DFT results

According to r2SCAN+rVV10, wurtz-kesterite Li$_{2}$ZnSnS$_{4}$ has a ΔE$_{f}$ of -1.05 eV atom⁻¹.